## PdCu6Zn2 in Immm
r2SCAN results
intraband plasma frequency: 7.15 eV
v<sub>F</sub>,rms: 9.01 ×10⁵ m/s
product of electrical resistivity ρ and carrier mean free path λ: 9.09 ×10⁻¹⁶ Ω m²
min. plasma freq.: 6.88 eV
highest plasma frequency ω<sub>p</sub> in any direction: 7.36 eV
ρλ along the most favorable axis: 8.81 ×10⁻¹⁶ Ω m²

## TiTa<sub>3</sub>Ru<sub>4</sub> in Pmmm, #47
r2SCAN results
intraband plasma frequency: 4.68 eV
v<sub>F</sub>,rms: 3.90 ×10⁵ m/s
product of electrical resistivity ρ and carrier mean free path λ: 9.66 ×10⁻¹⁶ Ω m²
min. plasma freq.: 3.75 eV
highest plasma frequency ω<sub>p</sub> in any direction: 5.22 eV
ρλ along the most favorable axis: 8.03 ×10⁻¹⁶ Ω m²

## Na3CeMn2Se6 in C2/m
r2SCAN results
intraband plasma frequency: 1.10 eV
v<sub>F</sub>,rms: 1.86 ×10⁵ m/s
product of electrical resistivity ρ and carrier mean free path λ: 79.5 ×10⁻¹⁶ Ω m²
min. plasma freq.: 0.54 eV
highest plasma frequency ω<sub>p</sub> in any direction: 1.35 eV
ρλ along the most favorable axis: 54.5 ×10⁻¹⁶ Ω m²

## Zr<sub>3</sub>Ni<sub>4</sub>Ge<sub>2</sub>Si<sub>2</sub> in Immm, #71
r2SCAN results
intraband plasma frequency: 1.60 eV
v<sub>F</sub>,rms: 2.87 ×10⁵ m/s
product of electrical resistivity ρ and carrier mean free path λ: 74.3 ×10⁻¹⁶ Ω m²
min. plasma freq.: 0.94 eV
highest plasma frequency ω<sub>p</sub> in any direction: 1.95 eV
ρλ along the most favorable axis: 55.4 ×10⁻¹⁶ Ω m²

## ScGeSi in Cmcm
r2SCAN results
intraband plasma frequency: 5.64 eV
v<sub>F</sub>,rms: 8.00 ×10⁵ m/s
product of electrical resistivity ρ and carrier mean free path λ: 13.1 ×10⁻¹⁶ Ω m²
min. plasma freq.: 4.38 eV
highest plasma frequency ω<sub>p</sub> in any direction: 6.68 eV
ρλ along the most favorable axis: 9.73 ×10⁻¹⁶ Ω m²

## HoOsB4 in Pbam
r2SCAN results
intraband plasma frequency: 2.98 eV
v<sub>F</sub>,rms: 5.00 ×10⁵ m/s
product of electrical resistivity ρ and carrier mean free path λ: 29.6 ×10⁻¹⁶ Ω m²
min. plasma freq.: 2.69 eV
highest plasma frequency ω<sub>p</sub> in any direction: 3.12 eV
ρλ along the most favorable axis: 25.9 ×10⁻¹⁶ Ω m²

## Ti<sub>6</sub>ZnSn in Pm-3, #200
r2SCAN results
intraband plasma frequency: 2.22 eV
v<sub>F</sub>,rms: 1.72 ×10⁵ m/s
product of electrical resistivity ρ and carrier mean free path λ: 19.3 ×10⁻¹⁶ Ω m²

## ThCo2GeC in Cmcm
r2SCAN results
intraband plasma frequency: 1.89 eV
v<sub>F</sub>,rms: 1.88 ×10⁵ m/s
product of electrical resistivity ρ and carrier mean free path λ: 29.5 ×10⁻¹⁶ Ω m²
min. plasma freq.: 1.69 eV
highest plasma frequency ω<sub>p</sub> in any direction: 2.23 eV
ρλ along the most favorable axis: 22.6 ×10⁻¹⁶ Ω m²